Calculated properties

rhombohedral Mn2SrBa2O8 in R-3m, no. 166; r2SCAN; unit cell volume (hexagonal axes) 587.6 Å³; number of atoms in the cell 39; volume per atom 15.07 Å³
geikielite (TiMgO3); MACE-MPA-0 (machine-learned potential); unit cell volume (hexagonal axes, 30 atoms) 319.1 Å³; volume per atom 10.64 Å³
triclinic Rb2Co(H2P2O7)2·2H2O in P-1, no. 2; r2SCAN+U; unit cell volume (Z = 1) 370.8 Å³
monoclinic HfTe3 in P21/m, no. 11; r2SCAN+D3(BJ); unit cell volume 231.7 Å³; number of atoms in the cell 8